V2Au3 (P4/nmm, no. 129) by DFT-r2SCAN -> Drude plasma frequency 2.64 eV, rms band velocity at the Fermi level 3.04 ×10⁵ m/s, ρ0λ product 24.0 ×10⁻¹⁶ Ω m², minimum plasma energy ħω_p 0.53 eV, ωp,max 3.21 eV, resistivity–mean free path product along the best axis 16.3 ×10⁻¹⁶ Ω m²
Ba(OCN)I (Pnma, no. 62) by DFT-r2SCAN -> rigidity modulus 14.3 GPa, modulus of elasticity 36.9 GPa, Poisson's ratio 0.29, density ρ 4.26 g/cc, B 29.5 GPa, A^U 0.07
La5RhZn4 (P4/mmm, no. 123) by DFT-r2SCAN -> wavelength of the reflectance dip 630 nm, reflectivity at the dip 54 %
CeMo2Si2C (P4/mmm), (001) surface by DFT-r2SCAN -> surface energy 1.71 J m⁻²
Ta2PtPd (Cmmm, no. 65), +1.5% (001) biaxial strain, out-of-plane dimension fixed by HSEsol -> electronic density of states near the Fermi level (within about 0.2 eV) 0.478 states/eV per atom, Fermi-surface average of vF 6.630 10⁵ m/s, half-trace of the in-plane stress tensor (compression negative) 9.041 GPa
TlCuScCl6 (C2, no. 5) by r²SCAN+U+rVV10 -> principal component of the electric field gradient at the thallium site -4.00 ×10²¹ V/m², Tl-site field-gradient asymmetry parameter 0.11, principal component of the electric field gradient at the copper site -15.3 ×10²¹ V/m², Cu-site field-gradient asymmetry parameter 0.01, Cu quadrupolar coupling constant CQ (absolute value) 81.2 MHz, position of the highest-frequency peak in the copper NQR spectrum 40.6 MHz
MgCdSe2 (R3m), Se on Cd's site, in the growth that favours it most by r²SCAN+rVV10 with HSE06 band edges (remark: further charges may be stable) -> formation energy (EF = Eg/2) 1.70 eV
Pt4Cu3Ga2 (C2/m) by DFT-r2SCAN -> ratio of absorption cross-section to particle volume for a small sphere suspended in water at wavelengths of 400 to 700 nm 21 μm²/μm³, ratio of absorption cross-section to particle volume for a small sphere suspended in water at wavelengths of 700 to 1350 nm 4.9 μm²/μm³
Y4CSb2 (I4/mmm, no. 139) by r²SCAN+rVV10 -> site-resolved magnetic moment (C) -0.04 Bohr magnetons
NiRhCu2 (C2/m) by DFT-r2SCAN -> D(EF) 0.87 per eV per atom
Ta3NbV2N3 (P1, no. 1) by DFT-r2SCAN -> ΔHf -1.02 eV per atom
ordered GeSe0.75S0.25 (P-1, no. 2), Ge-site Ti, site multiplicity 2, Wyckoff letter i, coordinates 0.24, 0.62, 0.62 by r²SCAN+rVV10 with HSE06 band edges -> unpaired electron count at charge +1 1, unpaired electron count at charge 0 2, unpaired electron count at charge -1 3
Ti2Cu3 (Cmcm, no. 63), shear strain of +4.5% between the [001] and [100] directions by PBEsol+DMFT -> largest paramagnetic-state d-shell local moment at long times 0.421 Bohr magnetons, largest equal-time local magnetic moment of any d shell 1.714 Bohr magnetons, quasiparticle mass enhancement factor m*/mb 1.393
FeIr (Pm-3m) by DFT-r2SCAN -> rigidity modulus 96 GPa, modulus of elasticity 255 GPa
AgIn5Se8 (P-42m, no. 111), vacant Ag site by r²SCAN+rVV10 with HSE06 band edges (remark: further charges may be stable) -> zero-phonon energy for electron capture at a centre of charge 0 0.67 eV, structural relaxation energy after a defect of charge 0 captures an electron 0.49 eV, mean phonon energy of the q → q − 1 electron-capture transition with q = 0 18 meV, Huang–Rhys factor (lower bound) for electron capture in the 0 charge state 27.0, classical electron capture barrier for charge state 0 0.02 eV
Ca4SbBr5 (C2/m, no. 12) by r²SCAN+rVV10 -> bulk elastic modulus 23 GPa
ZnZrNb2O8 (P2, no. 3), Zn-site Li by DD-RSH-CAM -> acceptor level (0/−) above Ev 1.59 eV, acceptor level (0/−) below Ec 4.23 eV
Cr5B6 (Cmmm, no. 65) by DFT-r2SCAN -> magnetization M 0.00 μ_B/atom
ErPt (Cmcm) by DFT-r2SCAN (remark: 4f levels left out) -> calculated energy gap 0.00 eV
TlSrO2Br (P2_1/m, no. 11) by r²SCAN+rVV10 -> nearest-neighbour bond length d(Tl–O) 2.03 Å, nearest-neighbour bond length d(Sr–O) 2.45 Å, nearest-neighbour bond length d(Tl–Br) 2.91 Å
MgMn4Cr2O12 (C2) by r²SCAN+U+rVV10 -> TC 52 K, mean-field ordering temperature 129 K, θCW 128 K, bandwidth of the spin-wave dispersion 38 meV
EuNiZnAl2 (Fmm2, no. 42) by DFT-HSE06 -> V/N 19.1 Å3/atom
KTlNiF6 (P-31c, no. 163) by r²SCAN+U -> principal component of the electric field gradient at the nickel site 0.21 ×10²¹ V/m², Ni-site field-gradient asymmetry parameter 0.00, Ni quadrupolar coupling constant CQ (absolute value) 0.839 MHz, position of the highest-frequency peak in the nickel NQR spectrum 0.420 MHz, principal component of the electric field gradient at the fluorine site -8.07 ×10²¹ V/m², F-site field-gradient asymmetry parameter 0.99
CoInF5 (C2/c, no. 15) by DFT-HSE06 -> magnitude of the largest Co magnetic moment within atomic spheres 2.64 Bohr magnetons